Computed values

formula, symmetry, functional, result
Sr3Pt2Ga3, Cmcm, r2SCAN meta-GGA, maximum ρλ over the transport axes 65.3 ×10⁻¹⁶ Ω m²
La3Zn3Ge2, #63, r2SCAN meta-GGA, maximum ρλ over the transport axes 53.4 ×10⁻¹⁶ Ω m²
Ti3CS3, #11, r2SCAN meta-GGA, maximum ρλ over the transport axes 193 ×10⁻¹⁶ Ω m²
La6As3P2O, #12, r2SCAN+rVV10, maximum ρλ over the transport axes 46.7 ×10⁻¹⁶ Ω m²
Ti4Sn2C, #139, r2SCAN meta-GGA, maximum ρλ over the transport axes 60.9 ×10⁻¹⁶ Ω m²
Ti6FeRh, #139, r2SCAN meta-GGA, maximum ρλ over the transport axes 16.4 ×10⁻¹⁶ Ω m²; current spin polarisation P 6 %
Ti4Co5In, P4/mmm, r2SCAN meta-GGA, maximum ρλ over the transport axes 33.8 ×10⁻¹⁶ Ω m²; current spin polarisation P 65 %
Ca8Ag2In, #8, r2SCAN meta-GGA, maximum ρλ over the transport axes 37.9 ×10⁻¹⁶ Ω m²
CaLa2Pd4Ga3, P-4m2, r2SCAN meta-GGA, maximum ρλ over the transport axes 41.0 ×10⁻¹⁶ Ω m²
YAu2Si, #63, r2SCAN meta-GGA, maximum ρλ over the transport axes 30.1 ×10⁻¹⁶ Ω m²
Mg3Pd, #63, r2SCAN meta-GGA, maximum ρλ over the transport axes 14.5 ×10⁻¹⁶ Ω m²
HfVSi, #139, r2SCAN meta-GGA, maximum ρλ over the transport axes 27.3 ×10⁻¹⁶ Ω m²
Y2ZnIn, #123, r2SCAN meta-GGA, maximum ρλ over the transport axes 20.8 ×10⁻¹⁶ Ω m²
Ca2Au5Si3, #36, r2SCAN meta-GGA, maximum ρλ over the transport axes 47.0 ×10⁻¹⁶ Ω m²
Sr2Ru2Rh3B4, #69, r2SCAN meta-GGA, maximum ρλ over the transport axes 23.8 ×10⁻¹⁶ Ω m²
La5Cu2Ge, #140, r2SCAN meta-GGA, maximum ρλ over the transport axes 25.2 ×10⁻¹⁶ Ω m²; current spin polarisation P 7 %